## a-Ge0.8Si0.2O2–GaN interface
dielectric-dependent PBE0 results
remark: a learned potential made the glass
computed insulator gap: 7.137 eV

## a-Zr0.9Si0.1O2–GaP interface
dielectric-dependent PBE0 results
remark: a learned potential made the glass; this method failed its lab check
computed insulator gap: 5.699 eV

## a-In0.5Ta0.5O1.71N0.19–4H-SiC interface
dielectric-dependent PBE0 results
remark: a learned potential made the glass
computed insulator gap: 4.150 eV

## a-Nb2O5–1L WSe2 interface
dielectric-dependent PBE0 results
remark: a learned potential made the glass; this method failed its lab check
computed insulator gap: 5.268 eV

## amorphous Si0.9Y0.1O1.95 on monolayer WS2
dielectric-dependent PBE0 results
remark: a learned potential made the glass; this method failed its lab check
computed insulator gap: 8.855 eV

## a-Ta0.6Zr0.4O2.3–GaN interface
dielectric-dependent PBE0 results
remark: a learned potential made the glass
computed insulator gap: 5.49 eV

## a-Mg0.9Ga0.1O1.05–GaN interface
dielectric-dependent PBE0 results
remark: a learned potential made the glass
computed insulator gap: 5.497 eV